DFT results

Q: What does r²SCAN+rVV10 give for a hexagonal Ru(0001)/α-BaCu2S2(001) junction (remark: this method failed a lab check: work of separation)?
A: The ideal work of separation (W_sep) is 2.71 J m⁻².

Q: What does r²SCAN+rVV10 give for a Ta(110) coating on graphite-structured C(0001) (remark: this method failed its lab check)?
A: The separation work is 1.64 J m⁻², the W_ad (capped at 2γ_metal) is 1.64 J m⁻² and the wetting angle θ is 115 deg.

Task: estimate the r²SCAN+rVV10 result for a cubic Pd3Sn(111)/rhombohedral Sb(0001) junction.
Answer: ideal work of separation (W_sep) 1.29 J m⁻², minimum interfacial distance 2.56 Å and contact potential difference Φ(Pd3Sn) − Φ(Sb) 0.43 eV

Task: estimate the r²SCAN+rVV10 result for Im-3m Na(110) on Fm-3m Ni(111), fit 2.
Answer: ideal work of separation (W_sep) 1.62 J m⁻², minimum interfacial distance 2.75 Å and contact potential difference Φ(Na) − Φ(Ni) -1.93 eV